First-principles data

Compound & Functional & Strain plus steric repulsion energy [eV per dimer] \\
\hline
F–Si(CH₂)–O–Si–H dimer under a strain of +2% & DFT (PBE) & 0.91 \\